Simulation summary

crystal & symmetry & theory & result & lab value \\
\hline
calcium dioxide (CaO2) & I4/mmm & HSE06 & mass density 3.251 g/cm3; unit-cell parameter a 3.279 angstrom; c lattice constant 6.848 angstrom; mean Ca–neighbor distance (10 nearest neighbors) 2.484 angstrom & density = 3.23 g/cm³, a = 3.55, c = 5.92 Å (C11) \\
Ir5NbTa4 & P4/mmm & r2SCAN & shear modulus μ 114 GPa; E-modulus 303 GPa; transverse contraction ratio 0.33; mass density 18.6 g/cm3; bulk modulus B 291 GPa; universal anisotropy index (5G_V/GR + KV/KR − 6) 0.79 & - \\